Simulation summary

formula & symmetry & case & method & remark & result \\
\hline
BaO2 & Cmce & holes & r2SCAN + spin-orbit coupling & The holes are so heavy that they may hop rather than move in bands, which the calculation assumes & highest power factor over relaxation time (300 K) 6.3 ×10¹⁰ W/(m K² s); highest power factor over relaxation time (600 K) 7.0 ×10¹⁰ W/(m K² s); highest power factor over relaxation time (900 K) 7.9 ×10¹⁰ W/(m K² s) \\
C$_5$H$_{12}$CuIN$_2$S & P-1, no. 2 & electron carriers & HSE06 + spin-orbit coupling & - & highest power factor over relaxation time (300 K) 6.5 ×10¹⁰ W/(m K² s); highest power factor over relaxation time (600 K) 11 ×10¹⁰ W/(m K² s); highest power factor over relaxation time (900 K) 13 ×10¹⁰ W/(m K² s) \\
Ca5Ga6O14 & Cmc21 & holes & r2SCAN + spin-orbit coupling & The holes are so heavy that they may hop rather than move in bands, which the calculation assumes & highest power factor over relaxation time (300 K) 9.3 ×10¹⁰ W/(m K² s); highest power factor over relaxation time (600 K) 9.5 ×10¹⁰ W/(m K² s); highest power factor over relaxation time (900 K) 8.8 ×10¹⁰ W/(m K² s) \\
CuAuS$_4$ & P2/c, no. 13 & p-type transport & r2SCAN + spin-orbit coupling & The undoped crystal's own electrons and holes change the coefficient by 10 μV/K or more up to 10¹⁸ per cm³ at 300 K, up to 10¹⁹ at 600 K and up to 10²⁰ at 900 K, and the second set's often at heavier doping and lower temperature too. Those values, of which some even have their sign reversed, hang on the gap, and on giving electrons and holes the same relaxation time. r2SCAN usually makes a gap too narrow. HSE06 gives these bands a gap of 0.71 eV & highest power factor over relaxation time (300 K) 8.1 ×10¹⁰ W/(m K² s); highest power factor over relaxation time (600 K) 29 ×10¹⁰ W/(m K² s); highest power factor over relaxation time (900 K) 49 ×10¹⁰ W/(m K² s) \\
LiAlB$_{14}$ & Imma, no. 74 & p-type transport & HSE06 + spin-orbit coupling & - & highest power factor over relaxation time (with a coefficient of at least 100 microvolt per K, 300 K) 14 ×10¹⁰ W/(m K² s) \\
Ba$_3$Cd$_2$Sb$_4$ & C2/m, no. 12 & p-type transport & r2SCAN + spin-orbit coupling & The undoped crystal's own electrons and holes change the coefficient by 10 μV/K or more up to 10²⁰ per cm³ at 300 K, up to 10²⁰ at 600 K and up to 10²¹ at 900 K, and the second set's often at heavier doping and lower temperature too. Those values, of which some even have their sign reversed, hang on the overlap, and on giving electrons and holes the same relaxation time. r2SCAN can close a real gap. HSE06 gives these bands no gap & highest power factor over relaxation time (300 K) 2.9 ×10¹⁰ W/(m K² s); highest power factor over relaxation time (600 K) 3.4 ×10¹⁰ W/(m K² s); highest power factor over relaxation time (900 K) 3.8 ×10¹⁰ W/(m K² s) \\
InAlSb$_2$ & I-42d, no. 122 & p-type transport & r2SCAN + spin-orbit coupling & The undoped crystal's own electrons and holes change the coefficient by 10 μV/K or more up to 10¹⁸ per cm³ at 900 K, and the second set's often at heavier doping and lower temperature too. Those values hang on the gap, and on giving electrons and holes the same relaxation time. r2SCAN usually makes a gap too narrow. HSE06 gives these bands a gap of 1.15 eV & highest power factor over relaxation time (300 K) 4.9 ×10¹⁰ W/(m K² s); highest power factor over relaxation time (600 K) 15 ×10¹⁰ W/(m K² s); highest power factor over relaxation time (900 K) 32 ×10¹⁰ W/(m K² s) \\
MgGa$_2$SnN$_4$ & I-42m, no. 121 & electron carriers & r2SCAN + spin-orbit coupling & - & highest power factor over relaxation time (300 K) 1.6 ×10¹⁰ W/(m K² s); highest power factor over relaxation time (600 K) 4.4 ×10¹⁰ W/(m K² s); highest power factor over relaxation time (900 K) 7.9 ×10¹⁰ W/(m K² s) \\
Rb$_2$SiAs$_2$ & Ibam, no. 72 & electron carriers & r2SCAN + spin-orbit coupling & - & highest power factor over relaxation time (300 K) 16 ×10¹⁰ W/(m K² s); highest power factor over relaxation time (600 K) 37 ×10¹⁰ W/(m K² s); highest power factor over relaxation time (900 K) 53 ×10¹⁰ W/(m K² s) \\
MgZnSe$_2$ & P3m1, no. 156 & electron carriers & HSE06 + spin-orbit coupling & - & highest power factor over relaxation time (300 K) 1.5 ×10¹⁰ W/(m K² s); highest power factor over relaxation time (600 K) 8.6 ×10¹⁰ W/(m K² s); highest power factor over relaxation time (900 K) 26 ×10¹⁰ W/(m K² s) \\
GeAsTe3 & P-31m & electrons & r2SCAN + spin-orbit coupling & The undoped crystal's own electrons and holes change the coefficient by 10 μV/K or more up to 10¹⁸ per cm³ at 600 K and up to 10¹⁹ at 900 K, and the second set's often at heavier doping and lower temperature too. Those values hang on the gap, and on giving electrons and holes the same relaxation time. r2SCAN usually makes a gap too narrow. HSE06 gives these bands a gap of 0.53 eV & highest power factor over relaxation time (with a coefficient of at least 100 microvolt per K, 300 K) 4.4 ×10¹⁰ W/(m K² s); highest power factor over relaxation time (with a coefficient of at least 100 microvolt per K, 600 K) 25 ×10¹⁰ W/(m K² s) \\
IrGeP & Pmn21 & holes & HSE06 + spin-orbit coupling & - & highest power factor over relaxation time (300 K) 26 ×10¹⁰ W/(m K² s); highest power factor over relaxation time (600 K) 80 ×10¹⁰ W/(m K² s); highest power factor over relaxation time (900 K) 130 ×10¹⁰ W/(m K² s) \\
Li$_2$SnSe$_3$ & Cc, no. 9 & p-type transport & r2SCAN + spin-orbit coupling & - & highest power factor over relaxation time (300 K) 5.1 ×10¹⁰ W/(m K² s); highest power factor over relaxation time (600 K) 13 ×10¹⁰ W/(m K² s); highest power factor over relaxation time (900 K) 19 ×10¹⁰ W/(m K² s) \\
Bi$_3$NbO$_7$ & C222$_1$, no. 20 & electron carriers & HSE06 + spin-orbit coupling & - & highest power factor over relaxation time (300 K) 7.5 ×10¹⁰ W/(m K² s); highest power factor over relaxation time (600 K) 18 ×10¹⁰ W/(m K² s); highest power factor over relaxation time (900 K) 24 ×10¹⁰ W/(m K² s) \\
Ba$_3$TeS$_2$ & P-3m1, no. 164 & p-type transport & r2SCAN + spin-orbit coupling & - & highest power factor over relaxation time (300 K) 3.6 ×10¹⁰ W/(m K² s); highest power factor over relaxation time (600 K) 7.3 ×10¹⁰ W/(m K² s); highest power factor over relaxation time (900 K) 16 ×10¹⁰ W/(m K² s) \\
Ga$_2$Te$_3$ & Imm2, no. 44 & electron carriers & r2SCAN + spin-orbit coupling & The undoped crystal's own electrons and holes change the coefficient by 10 μV/K or more up to 10¹⁸ per cm³ at 600 K and up to 10¹⁹ at 900 K, and the second set's often at heavier doping and lower temperature too. Those values hang on the gap, and on giving electrons and holes the same relaxation time. r2SCAN usually makes a gap too narrow. HSE06 gives these bands a gap of 0.92 eV & highest power factor over relaxation time (with a coefficient of at least 100 microvolt per K, 300 K) 14 ×10¹⁰ W/(m K² s) \\
Ba$_2$YGaTe$_5$ & Cmc2$_1$, no. 36 & p-type transport & HSE06 + spin-orbit coupling & - & highest power factor over relaxation time (with a coefficient of at least 100 microvolt per K, 300 K) 4.3 ×10¹⁰ W/(m K² s) \\
Ba$_3$Sr$_3$As$_4$P$_2$ & P-62m, no. 189 & p-type transport & HSE06 + spin-orbit coupling & - & highest power factor over relaxation time (with a coefficient of at least 100 microvolt per K, 300 K) 3.5 ×10¹⁰ W/(m K² s) \\
Sr$_5$OS$_4$ & I4, no. 79 & p-type transport & HSE06 + spin-orbit coupling & - & highest power factor over relaxation time (300 K) 12 ×10¹⁰ W/(m K² s); highest power factor over relaxation time (600 K) 36 ×10¹⁰ W/(m K² s); highest power factor over relaxation time (900 K) 55 ×10¹⁰ W/(m K² s) \\
Ag2PdP2O7 & C2/c & holes & HSE06 + spin-orbit coupling & - & highest power factor over relaxation time (300 K) 7.7 ×10¹⁰ W/(m K² s); highest power factor over relaxation time (600 K) 11 ×10¹⁰ W/(m K² s); highest power factor over relaxation time (900 K) 12 ×10¹⁰ W/(m K² s) \\
SnGeTe2 & R3m & holes & HSE06 + spin-orbit coupling & - & highest power factor over relaxation time (300 K) 3.7 ×10¹⁰ W/(m K² s); highest power factor over relaxation time (600 K) 12 ×10¹⁰ W/(m K² s); highest power factor over relaxation time (900 K) 20 ×10¹⁰ W/(m K² s) \\
CuAuSe$_4$ & P2$_1$/m, no. 11 & p-type transport & r2SCAN + spin-orbit coupling & The undoped crystal's own electrons and holes change the coefficient by 10 μV/K or more up to 10¹⁹ per cm³ at 300 K, up to 10²⁰ at 600 K and up to 10²⁰ at 900 K, and the second set's often at heavier doping and lower temperature too. Those values, of which some even have their sign reversed, hang on the gap, and on giving electrons and holes the same relaxation time. r2SCAN usually makes a gap too narrow. HSE06 gives these bands a gap of 0.52 eV & highest power factor over relaxation time (900 K) 28 ×10¹⁰ W/(m K² s) \\
Ti2ReB2 & P4/mbm & electrons & r2SCAN + spin-orbit coupling & The undoped crystal's own electrons and holes change the coefficient by 10 μV/K or more up to 10²¹ per cm³ at 300 K, up to 10²¹ at 600 K and up to 10²¹ at 900 K, and the second set's often at heavier doping and lower temperature too. Those values, of which some even have their sign reversed, hang on the overlap, and on giving electrons and holes the same relaxation time. r2SCAN can close a real gap. HSE06 gives these bands no gap & highest power factor over relaxation time (300 K) 0.0029 ×10¹⁰ W/(m K² s) \\
Ag$_6$SeSF$_2$ & P1, no. 1 & electron carriers & r2SCAN + spin-orbit coupling & The undoped crystal's own electrons and holes change the coefficient by 10 μV/K or more up to 10¹⁸ per cm³ at 900 K, and the second set's often at heavier doping and lower temperature too. Those values hang on the gap, and on giving electrons and holes the same relaxation time. r2SCAN usually makes a gap too narrow. HSE06 gives these bands a gap of 1.28 eV & highest power factor over relaxation time (300 K) 3.9 ×10¹⁰ W/(m K² s); highest power factor over relaxation time (600 K) 12 ×10¹⁰ W/(m K² s); highest power factor over relaxation time (900 K) 22 ×10¹⁰ W/(m K² s) \\
SbSiSe$_3$ & R-3, no. 148 & p-type transport & r2SCAN + spin-orbit coupling & The undoped crystal's own electrons and holes change the coefficient by 10 μV/K or more up to 10¹⁹ per cm³ at 900 K, and the second set's often at heavier doping and lower temperature too. Those values hang on the gap, and on giving electrons and holes the same relaxation time. r2SCAN usually makes a gap too narrow. HSE06 gives these bands a gap of 0.89 eV & highest power factor over relaxation time (300 K) 5.3 ×10¹⁰ W/(m K² s); highest power factor over relaxation time (600 K) 16 ×10¹⁰ W/(m K² s); highest power factor over relaxation time (900 K) 32 ×10¹⁰ W/(m K² s) \\
ZrSe$_3$ & P2$_1$/m, no. 11 & p-type transport & r2SCAN + spin-orbit coupling & The undoped crystal's own electrons and holes change the coefficient by 10 μV/K or more up to 10¹⁸ per cm³ at 600 K and up to 10¹⁹ at 900 K, and the second set's often at heavier doping and lower temperature too. Those values, of which some even have their sign reversed, hang on the gap, and on giving electrons and holes the same relaxation time. r2SCAN usually makes a gap too narrow. HSE06 gives these bands a gap of 0.93 eV & highest power factor over relaxation time (300 K) 8.5 ×10¹⁰ W/(m K² s); highest power factor over relaxation time (600 K) 18 ×10¹⁰ W/(m K² s); highest power factor over relaxation time (900 K) 29 ×10¹⁰ W/(m K² s) \\
double perovskite Ba$_2$MgMoO$_6$ & - & p-type transport & HSE06 + spin-orbit coupling & - & highest power factor over relaxation time (300 K) 37 ×10¹⁰ W/(m K² s); highest power factor over relaxation time (600 K) 65 ×10¹⁰ W/(m K² s); highest power factor over relaxation time (900 K) 77 ×10¹⁰ W/(m K² s) \\
CuGePS & R3m, no. 160 & p-type transport & r2SCAN + spin-orbit coupling & The undoped crystal's own electrons and holes change the coefficient by 10 μV/K or more up to 10¹⁹ per cm³ at 300 K, up to 10²⁰ at 600 K and up to 10²⁰ at 900 K, and the second set's often at heavier doping and lower temperature too. Those values, of which some even have their sign reversed, hang on the gap, and on giving electrons and holes the same relaxation time. r2SCAN usually makes a gap too narrow. HSE06 gives these bands a gap of 0.63 eV & highest power factor over relaxation time (300 K) 9.1 ×10¹⁰ W/(m K² s); highest power factor over relaxation time (600 K) 22 ×10¹⁰ W/(m K² s); highest power factor over relaxation time (900 K) 36 ×10¹⁰ W/(m K² s) \\
InSbTe$_2$ & R3m, no. 160 & electron carriers & HSE06 + spin-orbit coupling & - & highest power factor over relaxation time (300 K) 20 ×10¹⁰ W/(m K² s); highest power factor over relaxation time (600 K) 69 ×10¹⁰ W/(m K² s); highest power factor over relaxation time (900 K) 130 ×10¹⁰ W/(m K² s) \\
alpha-LiAlH$_4$ & P2$_1$/c, no. 14 & electron carriers & r2SCAN + spin-orbit coupling & - & highest power factor over relaxation time (300 K) 14 ×10¹⁰ W/(m K² s); highest power factor over relaxation time (600 K) 40 ×10¹⁰ W/(m K² s); highest power factor over relaxation time (900 K) 66 ×10¹⁰ W/(m K² s) \\
Zr$_3$GeO$_8$ & I-42m, no. 121 & p-type transport & r2SCAN + spin-orbit coupling & - & highest power factor over relaxation time (300 K) 23 ×10¹⁰ W/(m K² s); highest power factor over relaxation time (600 K) 41 ×10¹⁰ W/(m K² s); highest power factor over relaxation time (900 K) 44 ×10¹⁰ W/(m K² s) \\
YIrGe$_2$ & Immm, no. 71 & electron carriers & HSE06 + spin-orbit coupling & - & highest power factor over relaxation time (300 K) 0.73 ×10¹⁰ W/(m K² s); highest power factor over relaxation time (600 K) 2.2 ×10¹⁰ W/(m K² s); highest power factor over relaxation time (900 K) 2.7 ×10¹⁰ W/(m K² s) \\